Simulation summary

- CaGa4Al (P6/mmm): r2SCAN unit-cell volume 114.1 Å³, number of formula units Z 1, volume per atom 19.02 Å³
- SrTiO3 (P4mm): MACE-MPA-0 (machine-learned potential) cell volume (5 atoms) 61.72 Å³
- Ga2BAsSb2 (I-4m2, #119): PET-MAD-S 1.6 (machine-learned potential) volume of the conventional unit cell (Z = 2) 233.8 Å³
- MnSn4 (Im-3m): MACE-MPA-0 (machine-learned potential) unit cell volume 250.8 Å³, number of atoms in the cell 10
- OsLaI (P-3m1, #164): r²SCAN+rVV10 volume of the unit cell 189.8 Å³, number of formula units Z 2
- LiSi2BO6 (P1, #1): PBEsol cell volume 213.0 Å³, number of formula units Z 2, volume per atom 10.65 Å³
- Na2Li4PSb (Pmm2): PBEsol cell volume 160.6 Å³, number of formula units Z 1, volume per atom 20.08 Å³
- Ni3ZnGaAl (Amm2): r2SCAN cell volume 141.0 Å³, number of formula units Z 2
- Ni4Y3Si4 (I4/mmm, #139): r2SCAN volume of the unit cell (Z = 2) 360.4 Å³, volume per atom 16.38 Å³
- CuAgNiCo (Pmm2, #25): MS-B86bl unit cell volume (4 atoms) 50.80 Å³
- Heusler AlMn2V (Fm-3m, #225): PBEsol (remark: doubtful) volume of the conventional unit cell (16 atoms) 189.2 Å³, volume per atom 11.83 Å³
- LuTeCl (Pmmn, #59): r²SCAN+rVV10 unit cell volume (Z = 2) 187.0 Å³
- Ta3Se7 (P-3): r²SCAN+rVV10 cell volume (60 atoms) 1430 Å³
- CuNi2Sc6 (Immm, #71): r2SCAN cell volume V (Z = 4) 688.7 Å³, volume per atom 19.13 Å³
- In2PSb (P3m1, #156): PET-OMAD-S+D3(BJ) (machine-learned potential) conventional cell volume 115.1 Å³, number of formula units Z 1
- ZrSiO4 (I-4m2): rSCAN unit cell volume 136.3 Å³, number of atoms in the cell 12
- Cd2As3P (C2, #5): PET-MAD-S 1.6 (machine-learned potential) cell volume V 297.5 Å³, number of formula units Z 2
- PbMgP2 (I-42d, #122): r2SCAN unit cell volume (Z = 4) 422.6 Å³
- AlGaCdSc (Pmmm, #47): PBEsol unit-cell volume 71.86 Å³, number of atoms in the cell 4, volume per atom 17.97 Å³
- L12 TaCo3 (Pm-3m): PBEsol volume of the unit cell 46.25 Å³, number of atoms in the cell 4
- Ta4CoNiAl6 (P2/m): r2SCAN cell volume (12 atoms) 174.8 Å³, volume per atom 14.57 Å³
- CoPbKBr5 (C2/c, #15): r²SCAN+U+rVV10 unit cell volume 1110 Å³, number of formula units Z 4, volume per atom 34.69 Å³
- In5Lu5Te8Se2 (R3m, #160): r2SCAN unit cell volume (hexagonal axes) 1918 Å³, number of formula units Z 3
- VBaO3 (P63/mmc, #194): r2SCAN unit cell volume 381.0 Å³, number of atoms in the cell 30, volume per atom 12.70 Å³